When the S vacancy in P2N6H10S (P2_1/c, no. 14) (μi fixed by the host's decomposition phases) is calculated with r2SCAN+rVV10 with HSE06 band edges, the defect formation energy at the valence band maximum (q = +2) is -1.01 eV, the defect formation energy at the valence band maximum (q = +1) is -0.04 eV, the defect formation energy at the valence band maximum (q = 0) is 1.25 eV, the defect formation energy at the valence band maximum (q = -1) is 6.54 eV and the defect formation energy at the valence band maximum (q = -2) is 12.46 eV.
We ran r2SCAN with HSE06 band edges on substitutional Li on the Zn site in Ca3Cu2Zn2As4 (P-3m1, no. 164) (in the growth environment that most promotes this defect) (remark: Its formation energy is below zero at every Fermi level, so either the crystal takes up this defect in bulk, or a competing phase that would limit it isn't listed) and found that its defect formation energy at the valence band maximum (q = 0) is -0.65 eV and its defect formation energy at the valence band maximum (q = -1) is -0.64 eV.
When the Mg vacancy in orthorhombic magnesium silicon nitride (Pna2_1, no. 33) (in the growth environment that most promotes this defect) is calculated with r2SCAN with HSE06 band edges (remark: further charges may be stable), the defect formation energy at the valence band maximum (q = -1) is 6.01 eV and the defect formation energy at the valence band maximum (q = -2) is 8.09 eV.
When Li in an interstitial position in orthorhombic distrontium silicide (in the growth environment that most promotes this defect) is calculated with r2SCAN with HSE06 band edges, the defect formation energy at the valence band maximum (q = +1) is 0.12 eV and the defect formation energy at the valence band maximum (q = 0) is 0.93 eV.
We ran r2SCAN with HSE06 band edges on H in an interstitial position in CaZrV2O8 (I-4m2, no. 119) (in the growth environment that most promotes this defect) (remark: further charges may be stable) and found that its defect formation energy at the valence band maximum (q = +1) is -2.18 eV and its defect formation energy at the valence band maximum (q = 0) is 0.91 eV.
We ran r2SCAN with HSE06 band edges on substitutional F on the O site in Sr3(BO3)P (P6_3/mmc, no. 194) (in the growth environment that most promotes this defect) and found that its defect formation energy at the valence band maximum (q = +1) is -0.05 eV and its defect formation energy at the valence band maximum (q = -1) is 4.79 eV.
We ran r2SCAN with HSE06 band edges on the O vacancy in Y6WO12 (R-3, no. 148) (Wyckoff position 18f (0.03, 0.22, 0.4), at the chemical potential limit most favorable to the defect) (remark: further charges may be stable) and found that its defect formation energy at the valence band maximum (q = +2) is -4.68 eV and its defect formation energy at the valence band maximum (q = +1) is -1.20 eV.
When P on Si's site in Cu2ZnSiS4 (Pmn21) (in the growth that favours it most) is calculated with r2SCAN with HSE06 band edges, the defect formation energy at the valence band maximum (q = +1) is 0.08 eV, the defect formation energy at the valence band maximum (q = 0) is 1.57 eV and the defect formation energy at the valence band maximum (q = -1) is 3.27 eV.
We ran r2SCAN with HSE06 band edges on H in an interstitial position in SrAgAsO4 (Cmcm, no. 63) (μi fixed by the host's decomposition phases) and found that its defect formation energy at the valence band maximum (q = +1) is -0.72 eV and its defect formation energy at the valence band maximum (q = -1) is 4.82 eV.
When substitutional Te on the Sb site in LaSbS2Br2 (P2_1/c, no. 14) (4e site, x = 0.23, y = 0.05, z = 0.96, in the growth limit that most favours the defect) is calculated with r2SCAN+rVV10 with HSE06 band edges, the defect formation energy at the valence band maximum (q = +1) is -0.44 eV, the defect formation energy at the valence band maximum (q = 0) is 1.09 eV and the defect formation energy at the valence band maximum (q = -1) is 2.84 eV.
We ran r2SCAN with HSE06 band edges on the P vacancy in chalcopyrite Ga0.5Al0.5P (in the growth environment that most promotes this defect) (remark: further charges may be stable) and found that its defect formation energy at the valence band maximum (q = +3) is 1.26 eV, its defect formation energy at the valence band maximum (q = +2) is 1.54 eV, its defect formation energy at the valence band maximum (q = +1) is 1.81 eV, its defect formation energy at the valence band maximum (q = 0) is 3.26 eV, its defect formation energy at the valence band maximum (q = -1) is 4.71 eV and its defect formation energy at the valence band maximum (q = -2) is 7.08 eV.
When Li on Cd's site in CdGaSbS (R3m) (in the growth that favours it most) is calculated with r2SCAN+rVV10 with HSE06 band edges, the defect formation energy at the valence band maximum (q = 0) is 0.74 eV and the defect formation energy at the valence band maximum (q = -1) is 0.77 eV.
We ran r2SCAN+rVV10 with HSE06 band edges on Be on In's site in zinc-blende InP (F-43m) (in the growth that favours it most) and found that its defect formation energy at the valence band maximum (q = 0) is 1.24 eV and its defect formation energy at the valence band maximum (q = -1) is 1.29 eV.
We ran r2SCAN+rVV10 with HSE06 band edges on substitutional Gd on the Zn site in Rb2Zn2AsP (P-6m2, no. 187) (Wyckoff 1c, x = 1/3, y = 2/3, z = 0, under growth conditions that most favour this defect) (remark: further charges may be stable) and found that its defect formation energy at the valence band maximum (q = +1) is 1.74 eV, its defect formation energy at the valence band maximum (q = 0) is 2.50 eV and its defect formation energy at the valence band maximum (q = -1) is 4.30 eV.
We ran r2SCAN with HSE06 band edges on N on O's site in Sc2In4O9 (P-3c1) (site 12g at 0.04 0.36 0.92, in the growth that favours it most) (remark: further charges may be stable) and found that its defect formation energy at the valence band maximum (q = +3) is -0.58 eV, its defect formation energy at the valence band maximum (q = +1) is 1.85 eV, its defect formation energy at the valence band maximum (q = 0) is 3.05 eV and its defect formation energy at the valence band maximum (q = -1) is 5.22 eV.
When a Cs antisite on the Cd site in CsErCdTe3 (Cmcm, no. 63) (in the growth environment that most promotes this defect) is calculated with r2SCAN+rVV10 with HSE06 band edges, the defect formation energy at the valence band maximum (q = +1) is 2.33 eV and the defect formation energy at the valence band maximum (q = 0) is 2.75 eV.
When a Te self-interstitial in Cd3BeTe4 (I-42m, no. 121) (in the growth environment that most promotes this defect) is calculated with r2SCAN+rVV10 with HSE06 band edges, the defect formation energy at the valence band maximum (q = +2) is 1.75 eV, the defect formation energy at the valence band maximum (q = +1) is 1.48 eV, the defect formation energy at the valence band maximum (q = 0) is 1.80 eV, the defect formation energy at the valence band maximum (q = -1) is 4.23 eV and the defect formation energy at the valence band maximum (q = -2) is 6.17 eV.
We ran r2SCAN with HSE06 band edges on H in an interstitial position in Ag2BeGeSe4 (I-4, no. 82) (in the growth environment that most promotes this defect) and found that its defect formation energy at the valence band maximum (q = +1) is 0.73 eV, its defect formation energy at the valence band maximum (q = 0) is 2.25 eV and its defect formation energy at the valence band maximum (q = -1) is 3.14 eV.
We ran r2SCAN+rVV10 with HSE06 band edges on substitutional Li on the Sr site in Rb2SrThS4 (P2/m, no. 10) (in the growth environment that most promotes this defect) and found that its defect formation energy at the valence band maximum (q = +3) is -0.10 eV, its defect formation energy at the valence band maximum (q = +2) is 0.33 eV, its defect formation energy at the valence band maximum (q = +1) is 0.51 eV, its defect formation energy at the valence band maximum (q = 0) is 1.40 eV and its defect formation energy at the valence band maximum (q = -1) is 2.38 eV.
When the La vacancy in lanthanum dititanate (La2Ti2O7) (P2_1, no. 4) (2a position (0.23, 0.59, 0.4), optimal growth conditions for forming this defect) is calculated with r2SCAN with HSE06 band edges (remark: further charges may be stable), the defect formation energy at the valence band maximum (q = +3) is 2.66 eV, the defect formation energy at the valence band maximum (q = +2) is 3.10 eV, the defect formation energy at the valence band maximum (q = +1) is 4.04 eV, the defect formation energy at the valence band maximum (q = 0) is 5.09 eV, the defect formation energy at the valence band maximum (q = -1) is 6.07 eV and the defect formation energy at the valence band maximum (q = -3) is 8.43 eV.
We ran r2SCAN with HSE06 band edges on a S self-interstitial in NdCuS2 (P2_1/c, no. 14) (in the growth environment that most promotes this defect) (remark: further charges may be stable) and found that its defect formation energy at the valence band maximum (q = +2) is 2.18 eV, its defect formation energy at the valence band maximum (q = +1) is 1.75 eV, its defect formation energy at the valence band maximum (q = 0) is 1.51 eV and its defect formation energy at the valence band maximum (q = -2) is 5.06 eV.
We ran r2SCAN+rVV10 with HSE06 band edges on substitutional Te on the Sb site in SrMg2Sb2 (P-3m1, no. 164) (in the growth environment that most promotes this defect) and found that its defect formation energy at the valence band maximum (q = +1) is -0.62 eV and its defect formation energy at the valence band maximum (q = 0) is 0.85 eV.
We ran r2SCAN+rVV10 with HSE06 band edges on substitutional O on the S site in CsCuS4 (P2_12_12_1, no. 19) (4a position (0.18, 0.9, 0.1), optimal growth conditions for forming this defect) (remark: further charges may be stable) and found that its defect formation energy at the valence band maximum (q = +2) is 1.87 eV and its defect formation energy at the valence band maximum (q = 0) is 1.46 eV.
When a S antisite on the Si site in Ga2SiS (I-42d, no. 122) (in the growth environment that most promotes this defect) is calculated with r2SCAN with HSE06 band edges (remark: further charges may be stable), the defect formation energy at the valence band maximum (q = +2) is -0.98 eV and the defect formation energy at the valence band maximum (q = 0) is 1.93 eV.